Calculated properties

- BaCa$_{2}$Sb$_{2}$ (space group P-3m1): r²SCAN cell volume V 195.5 Å³, number of formula units Z 1
- NbCoMo$_{4}$ (space group Cmm2): GGA-PBEsol cell volume V 177.2 Å³, number of atoms in the cell 12
- CoRuOsAu2Al4 (space group Cmcm): r²SCAN cell volume V 500.0 Å³, number of atoms in the cell 36
- Ti$_{2}$PBr (space group P-6m2): PET-OMAD-S (machine-learned potential) cell volume V (4 atoms) 65.11 Å³
- ordered CsHg$_{0.5}$Zn$_{0.5}$F$_{3}$ (space group R-3m): r²SCAN cell volume V (hexagonal axes) 1012 Å³, number of atoms in the cell 60
- NaSH (space group Pbcm): PET-OMAD-S+D3(BJ) (machine-learned potential) cell volume V 185.3 Å³, number of atoms in the cell 12
- LaAl (space group Cmcm): SCAN cell volume V (16 atoms) 421.9 Å³
- TiWO$_{5}$ (space group I4mm): DFT-LDA cell volume V (14 atoms) 235.7 Å³